Calculated properties

r²SCAN predicts that Ta5W [C2/m] has a conventional cell volume (12 atoms) of 211.8 Å³.
HSE12 predicts that Ru3WO8 [Immm, no. 71] has a conventional cell volume (Z = 2) of 254.0 Å³.
r²SCAN gives La8NiRh2C [P2/m, no. 10] a conventional cell volume of 370.3 Å³, a number of atoms in the cell of 12 and a volume per atom of 30.86 Å³.
r²SCAN gives CoRu5Al6 [Immm] a conventional cell volume of 312.5 Å³ and a number of formula units Z of 2.
r2SCAN+rVV10 predicts that CuCdBr3 [Cc, no. 9] has a conventional cell volume of 551.0 Å³ and a number of atoms in the cell of 20.
r2SCAN+rVV10 predicts that Cs2BaCdI6 [Fm-3m] has a conventional cell volume of 1961 Å³ and a number of atoms in the cell of 40.
GFN1-xTB (tight binding) gives Ti4TaV3C4 [R3m, no. 160] a conventional cell volume (hexagonal axes, Z = 3) of 383.2 Å³.
r2SCANh predicts that Cu3TaTe4 [P-42m, no. 111] has a conventional cell volume of 219.8 Å³, a number of formula units Z of 1 and a volume per atom of 27.47 Å³.
r²SCAN gives ZrTiRu2N4 [Pmmm, no. 47] a conventional cell volume (8 atoms) of 82.55 Å³ and a volume per atom of 10.32 Å³.
r²SCAN gives SrFe2Al10 [Cmcm, no. 63] a conventional cell volume (52 atoms) of 839.3 Å³.
PBEsol gives EuZrS2F2 [P4mm, no. 99] a conventional cell volume (Z = 1) of 92.18 Å³ and a volume per atom of 15.36 Å³.
PBE predicts that AgCuO [Cmme, no. 67] has a conventional cell volume (Z = 4) of 191.3 Å³.
r²SCAN gives CuTi4V7O28 [P1, no. 1] a conventional cell volume (Z = 1) of 626.4 Å³.
r²SCAN gives K2TlAsCl6 [R3, no. 146] a conventional cell volume (hexagonal axes, 30 atoms) of 944.8 Å³.
r²SCAN gives HfMoCN [P3m1] a conventional cell volume of 44.64 Å³ and a number of atoms in the cell of 4.
PBEsol predicts that MgZnO2 [R-3m] has a conventional cell volume (hexagonal axes) of 114.5 Å³, a number of formula units Z of 3 and a volume per atom of 9.540 Å³.
r²SCAN gives NiRu4Ir7 [P-1, no. 2] a conventional cell volume (Z = 1) of 164.5 Å³.
MACE-MPA-0 (machine-learned potential) gives AgNO3 [R-3c, no. 167] a conventional cell volume (hexagonal axes) of 431.0 Å³ and a number of atoms in the cell of 30.
r2SCAN+rVV10 gives HfNi2Si2 [I4/mmm, no. 139] a conventional cell volume of 132.5 Å³ and a number of formula units Z of 2.
r2SCAN+D3(BJ) gives C14H14Cl2N2OCd [P-1, no. 2] a conventional cell volume of 743.1 Å³ and a number of atoms in the cell of 68.
r2SCAN+rVV10 gives MoSbS4 [P1, no. 1] a conventional cell volume (Z = 4) of 552.2 Å³.
PBEsol gives Pb6S5Se [C2/m, no. 12] a conventional cell volume of 625.2 Å³, a number of atoms in the cell of 24 and a volume per atom of 26.05 Å³.
PBEsol predicts that CoMnO3 [R-3] has a conventional cell volume (hexagonal axes) of 273.7 Å³ and a number of atoms in the cell of 30.
HSE06 predicts that Ca2LaAlN [P4/mmm, no. 123] has a conventional cell volume (Z = 1) of 123.3 Å³.